{"formula": "Sr2PdSb2", "sg": "C2/m", "xc": "r2SCAN+rVV10", "interband ε2 at 3 eV": 11, "interband ε2 at 5 eV": 6.9}
{"formula": "tetragonal Nb2O5", "sg": "I4/m, no. 87", "xc": "r2SCAN meta-GGA", "ΔEf [eV atom⁻¹]": -2.81, "experiment": "Nb2O5 (phase not stated): formation enthalpy -1901 kJ/mol (298 K)"}
{"formula": "monoclinic As2Te2S", "sg": "C2/m, no. 12", "xc": "rev-vdW-DF2", "calculated density [g/cm3]": 5.43, "energy relative to competing phases [meV/atom]": -2}
{"formula": "ZnIn2SnP4", "sg": "I-42m", "xc": "r2SCAN+rVV10", "calculated density [g/cm3]": 4.67, "energy relative to competing phases [meV/atom]": 7, "cohesive energy per atom [eV atom⁻¹]": 3.38}
{"formula": "Sr2Mg(BO3)2", "sg": "C2/m", "case": "at 600 K", "xc": "r2SCAN meta-GGA", "median mean free path of heat-carrying phonons [nm]": 7.2, "median group velocity of heat-carrying phonons [km/s]": 3.1, "τ_median of heat-conducting phonons [ps]": 2.0}
{"formula": "orthorhombic ordered CsLi2Sb0.5As0.5", "sg": "Pmm2, no. 25", "xc": "r2SCAN+rVV10 shifted to the HSE06 gap", "refractive index n along [100] at λ = 589 nm": 2.75, "RI at 589 nm (along b)": 3.10, "nc(589 nm)": 3.05}
{"formula": "rhombohedral AlSiS", "sg": "R-3m, no. 166", "case": "p-type carriers", "xc": "r2SCAN with spin–orbit coupling", "remark": "The undoped crystal's own electrons and holes change the coefficient by 10 μV/K or more up to 10¹⁸ per cm³ at 900 K, and the second set's often at heavier doping and lower temperature too. Those values hang on the gap, and on giving electrons and holes the same relaxation time. r2SCAN usually makes a gap too narrow. HSE06 gives these bands a gap of 1.47 eV", "thermopower at 300 K for a doping level of 1e+18 cm⁻³ [uV/K]": 514, "thermopower at 300 K for a doping level of 1e+19 cm⁻³ [uV/K]": 319, "thermopower at 300 K for a doping level of 1e+20 cm⁻³ [uV/K]": 134, "thermopower at 300 K for a doping level of 1e+21 cm⁻³ [uV/K]": 13}
{"formula": "Nb2Ag", "sg": "I4/mcm", "xc": "HSE06 hybrid DFT", "remark": "doubtful: the average over energy may be far from the value at the Fermi level itself, and can even change the other way", "DOS within ~0.2 eV of EF [states/eV per atom]": 0.888}